First-principles data

## Au1 Ba2 Pd3 Sb4 [P-4m2]
r2SCAN+rVV10 results
width of the energy range where the principal components of Re ε differ in sign: 0.00 eV
average interband ε₂ between 800 and 2500 nm: 28

## YScMg2 [P4/mmm]
r2SCAN meta-GGA results
width of the energy range where the principal components of Re ε differ in sign: 0.00 eV
average interband ε₂ between 800 and 2500 nm: 21

## Ba2 Ir3 Pt1 Sn4 [P-4m2]
r2SCAN meta-GGA results
width of the energy range where the principal components of Re ε differ in sign: 0.00 eV
average interband ε₂ between 800 and 2500 nm: 36

## Mg3Ag2Zn9 [Immm]
r2SCAN meta-GGA results
width of the energy range where the principal components of Re ε differ in sign: 0.00 eV
average interband ε₂ between 800 and 2500 nm: 62

## Bi3 La2 Sn3 [Pmmm]
r2SCAN+rVV10 results
width of the energy range where the principal components of Re ε differ in sign: 0.00 eV
average interband ε₂ between 800 and 2500 nm: 46

## ordered HfGa0.75Al0.25 [Pmm2]
r2SCAN meta-GGA results
width of the energy range where the principal components of Re ε differ in sign: 0.00 eV
average interband ε₂ between 800 and 2500 nm: 24

## Ca2 Ga4 Pd1 Rh3 [P-4m2]
r2SCAN meta-GGA results
width of the energy range where the principal components of Re ε differ in sign: 0.00 eV
average interband ε₂ between 800 and 2500 nm: 47

## Mg8Cu2Zn [Immm]
r2SCAN meta-GGA results
width of the energy range where the principal components of Re ε differ in sign: 0.00 eV
average interband ε₂ between 800 and 2500 nm: 49